r²SCAN+rVV10 gives tetragonal FSmTe in P4/nmm, No. 129 a volume of the conventional unit cell (6 atoms) of 127.9 Å³.
r²SCANh gives Pb2Cd3O7 in Cmc21 a volume of the conventional unit cell (Z = 4) of 649.0 Å³.
r2SCAN gives tetragonal Cu2NiSn in P4/mmm, No. 123 a volume of the conventional unit cell (Z = 1) of 53.75 Å³.
r2SCAN predicts that orthorhombic AlCo2Fe4Mn in Pmma, No. 51 has a volume of the conventional unit cell (16 atoms) of 192.3 Å³.
LDA predicts that trigonal Re4S3Te5 in P3m1, No. 156 has a volume of the conventional unit cell of 247.0 Å³ and a number of atoms in the cell of 12.
r²SCAN+SOC predicts that monoclinic SbSe5 in P2/m, No. 10 has a volume of the conventional unit cell (6 atoms) of 152.8 Å³ and a volume per atom of 25.47 Å³.
r²SCAN+rVV10 predicts that Tl2TeO6 in Pbcn has a volume of the conventional unit cell (36 atoms) of 469.4 Å³.
r2SCAN gives orthorhombic Al2Au5Cd in Immm, No. 71 a volume of the conventional unit cell (16 atoms) of 295.8 Å³ and a volume per atom of 18.49 Å³.
r2SCAN gives Nd2MgSnO6 in P21/c a volume of the conventional unit cell (20 atoms) of 253.0 Å³ and a volume per atom of 12.65 Å³.
LDA gives tetragonal AgAl2Ti in P4/mmm, No. 123 a volume of the conventional unit cell of 61.19 Å³, a number of atoms in the cell of 4 and a volume per atom of 15.30 Å³.
PBE gives HfTiO4 in C2/m a volume of the conventional unit cell (24 atoms) of 324.3 Å³.
LDA predicts that Au2SnIn in P3m1 has a volume of the conventional unit cell (Z = 1) of 90.03 Å³.
rVV10 predicts that triclinic C11H20As2O3 in P1, No. 1 has a volume of the conventional unit cell of 354.9 Å³ and a number of atoms in the cell of 36.
r2SCAN gives hexagonal Bi3Dy3PdRh2 in P-62m, No. 189 a volume of the conventional unit cell (9 atoms) of 203.2 Å³.
r2SCAN predicts that tetragonal AuF6NaRb2 in I4/m, No. 87 has a volume of the conventional unit cell (20 atoms) of 335.6 Å³ and a volume per atom of 16.78 Å³.
PBEsol gives hexagonal AuGeLu in P63mc, No. 186 a volume of the conventional unit cell of 116.7 Å³, a number of formula units Z of 2 and a volume per atom of 19.46 Å³.
r²SCAN+rVV10 gives LuAuO2 in R-3m a volume of the conventional unit cell (hexagonal axes, 12 atoms) of 185.0 Å³ and a volume per atom of 15.42 Å³.
r²SCAN+U gives Mn6O11F in Amm2 a volume of the conventional unit cell of 342.0 Å³ and a number of formula units Z of 2.
LDA predicts that hexagonal BaMg3Te4 in P63/mmc, No. 194 has a volume of the conventional unit cell of 452.4 Å³ and a number of formula units Z of 2.
r2SCAN gives Al5GaPBi2Sb3 in Cm a volume of the conventional unit cell (24 atoms) of 685.3 Å³.
r²SCAN+rVV10 gives tetragonal Ga2PSb in P-4m2, No. 115 a volume of the conventional unit cell (4 atoms) of 96.21 Å³.
PBE predicts that rutile SnO2 in P42/mnm has a volume of the conventional unit cell of 77.00 Å³, a number of formula units Z of 2 and a volume per atom of 12.83 Å³.
SevenNet-0 (machine-learned potential) predicts that triclinic Lu2O6ScY in P1, No. 1 has a volume of the conventional unit cell of 276.5 Å³ and a number of formula units Z of 2.
PBE gives SnSi3Ge4 in P-43m a volume of the conventional unit cell (8 atoms) of 191.4 Å³.